First-principles data

AgCuNiSn [F-43m] was studied in PET-OMat-S (machine-learned potential), where its volume of the conventional unit cell (16 atoms) equals 250.0 Å³.

Ni5Pd [P-6m2] was studied in EAM (force field), where its volume of the conventional unit cell equals 70.57 Å³ and its number of atoms in the cell equals 6.

lithium metatitanate [Immm] was studied in DFT (PBE), where its volume of the conventional unit cell equals 105.5 Å³ and its number of formula units Z equals 2.

Within MACE-MPA-0+D3(BJ) (machine-learned potential), CdMgTe5Zn3 [R3m] is found to have a volume of the conventional unit cell (hexagonal axes) of 922.8 Å³ and a number of atoms in the cell of 30.

Within DFT (PBE), GeMn4S8 [F-43m] is found to have a volume of the conventional unit cell (Z = 4) of 850.8 Å³.

Within PET-OMat-S (machine-learned potential), Al2CuRu [P4/mmm] is found to have a volume of the conventional unit cell (Z = 1) of 53.68 Å³.

ordered In0.25Ga0.75N [Amm2] was studied in PBE+D3, where its volume of the conventional unit cell (16 atoms) equals 204.0 Å³.

Within r2SCAN meta-GGA, CaGeNNi [P4/nmm] is found to have a volume of the conventional unit cell of 117.6 Å³, a number of formula units Z of 2 and a volume per atom of 14.70 Å³.

Ge2MgNi [Cmcm] was studied in SOGGA, where its volume of the conventional unit cell (Z = 4) equals 258.3 Å³.

zinc-blende aluminium phosphide was studied in DFT (PBEsol), where its volume of the conventional unit cell (8 atoms) equals 163.8 Å³.

As4Cd2SiSn [I-4] was studied in r²SCAN+rVV10, where its volume of the conventional unit cell equals 412.2 Å³ and its number of formula units Z equals 2.

CaLa2O6Pt [P2_1/c] was studied in r²SCAN+rVV10, where its volume of the conventional unit cell (20 atoms) equals 273.0 Å³ and its volume per atom equals 13.65 Å³.

TaOF2 [P4/mmm] was studied in r²SCAN+rVV10, where its volume of the conventional unit cell equals 64.16 Å³ and its number of atoms in the cell equals 4.

Nb4Cd3 [I4/mmm] was studied in DFT (PBEsol), where its volume of the conventional unit cell (14 atoms) equals 265.2 Å³.

Within rVV10, S4Se4Sn3W [P-6m2] is found to have a volume of the conventional unit cell (Z = 1) of 281.7 Å³.

α-magnesium sesquicarbide was studied in rMS-RPBEl, where its volume of the conventional unit cell (10 atoms) equals 129.4 Å³.

Pt5S3Se5Te2 [P3m1] was studied in optB86b-vdW, where its volume of the conventional unit cell equals 313.0 Å³ and its number of atoms in the cell equals 15.

LaMg2O6Ta [C2/m] was studied in DFT (PBE), where its volume of the conventional unit cell equals 275.1 Å³ and its number of formula units Z equals 2.

Mg8N16Sn7Ti [Pmc2_1] was studied in r2SCAN meta-GGA, where its volume of the conventional unit cell (Z = 2) equals 875.5 Å³.

AlMo2Sb3 [P-4m2] was studied in rSCAN, where its volume of the conventional unit cell equals 117.7 Å³ and its number of atoms in the cell equals 6.

Within DFT (PBE), In5N2Sb3 [I-4m2] is found to have a volume of the conventional unit cell of 537.5 Å³, a number of atoms in the cell of 20 and a volume per atom of 26.87 Å³.

Hf3PdN [Cmcm] was studied in r²SCAN+rVV10, where its volume of the conventional unit cell equals 325.6 Å³ and its number of atoms in the cell equals 20.

Within r²SCAN+rVV10, lanthanum borate [R3m] is found to have a volume of the conventional unit cell (hexagonal axes) of 179.4 Å³ and a number of atoms in the cell of 15.

ordered InP0.4As0.6 [Imm2] was studied in GFN1-xTB (tight binding), where its volume of the conventional unit cell equals 548.2 Å³, its number of atoms in the cell equals 20 and its volume per atom equals 27.41 Å³.